F-43m BAs(111)B on I41/amd HfSiO4(100) / r2SCAN+rVV10 / work of separation per unit area: 0.90 J/m² / minimum interfacial distance: 1.35 Å / interface dipole barrier: 1.19 eV
cubic LaPb3(100) covered by tetragonal Zr3Si(100) / r2SCAN+rVV10 / work of separation per unit area: 2.27 J/m² / minimum interfacial distance: 2.82 Å / work function difference (Zr3Si minus LaPb3): -0.673 eV
hexagonal GaN(11-20) covered by tetragonal HfO2(100) / r2SCAN+rVV10 / work of separation per unit area: 1.55 J/m² / minimum interfacial distance: 1.90 Å / interface dipole barrier: -1.52 eV
Pnma SnS(100) on I-42d AgAlSe2(103) / r2SCAN+rVV10 / work of separation per unit area: 0.33 J/m² / minimum interfacial distance: 2.67 Å / interface dipole barrier: -0.68 eV
rhombohedral KLaO2(10-14) covered by tetragonal Sr2TiO4(001) / r2SCAN+rVV10 / work of separation per unit area: 1.46 J/m² / minimum interfacial distance: 2.43 Å / interface dipole barrier: -0.126 eV
Fm-3m CdF2(110) on I-42d CuGaSe2(110) / r2SCAN+rVV10 / work of separation per unit area: 1.08 J/m² / minimum interfacial distance: 1.86 Å / interface dipole barrier: -0.764 eV
trigonal La2O3(0001) covered by cubic LaB6(111), lattice match 2 / r2SCAN+rVV10 (remark: this method failed a lab check: work of separation) / work of separation per unit area: 0.925 J/m²
trigonal CaMg2As2(0001) covered by hexagonal NbN(10-11) / r2SCAN+rVV10 (remark: this method failed a lab check: work of separation) / work of separation per unit area: 2.10 J/m²